Calculated properties

* Ir5Au in P4/mmm: PET-OMat-S (machine-learned potential) unit cell volume 90.39 Å³, number of atoms in the cell 6
* Gd3Rb2TlS6 in C2/m: GGA-PBEsol unit cell volume 635.7 Å³, number of formula units Z 2
* delta-V2O5: r²SCAN unit cell volume 305.8 Å³, number of atoms in the cell 28
* SrGeN2 in I-42d: r²SCAN unit cell volume 230.2 Å³, number of formula units Z 4, volume per atom 14.38 Å³